Simulation summary

Within PET-OMat-S (machine-learned potential), CrB-type YGe is found to have a unit cell volume (8 atoms) of 183.7 Å³.
AgInSn (space group Ima2) was studied in PBEsol, where its cell volume (Z = 4) equals 267.6 Å³.
Ca$_{2}$PrSi$_{4}$ (space group Immm) was studied in r2SCAN, where its volume of the conventional unit cell equals 312.1 Å³ and its number of atoms in the cell equals 14.
Within r2SCAN, indium monotelluride (space group R3m) is found to have a unit cell volume (hexagonal axes) of 450.5 Å³ and a number of formula units Z of 6.
Within PET-OMat-S (machine-learned potential), SnGe (space group C2/m) is found to have a unit-cell volume of 383.0 Å³ and a number of atoms in the cell of 16.
CsGa$_{2}$Ge$_{3}$SiTe$_{2}$ (space group Amm2) was studied in r2SCAN, where its cell volume equals 510.1 Å³ and its number of formula units Z equals 2.
Within PBEsol, TaNF (space group Cmmm) is found to have a unit cell volume of 150.9 Å³ and a number of atoms in the cell of 12.
Within PBE+D3(BJ), TaWS3Se (space group P3m1) is found to have a cell volume of 112.1 Å³ and a number of formula units Z of 1.